Computed values

Within PBEsol, SmCuPb (Cmc21) (remark: another spin order may be lower) is found to have a net magnetisation per formula unit of 5.55 μ_B.